Calculated properties

IrZn2Ga (P6_3/mmc) was studied in r2SCAN, where its gallium 4p occupation number per atom equals 2.6 and its centre of gravity of the occupied Ga 4p states with respect to the Fermi energy equals -4.08 eV.

Within HLE17, Ti2Cu3 (P4/nmm) (+1.2% biaxial strain in the (001) plane) is found to have a calculated energy gap of 0.00 eV.

Ba2CaCu3F14 (C2/c) was studied in r2SCAN, where its average phonon frequency of the Ba atoms equals 90 cm⁻¹, its average phonon frequency of the Ca atoms equals 218 cm⁻¹, its average phonon frequency of the Cu atoms equals 266 cm⁻¹ and its average phonon frequency of the F atoms equals 282 cm⁻¹.

CaLaPt8B2 (P6/mmm) was studied in r2SCAN, where its ρλ figure of merit along the worst transport axis equals 30.2 ×10⁻¹⁶ Ω m².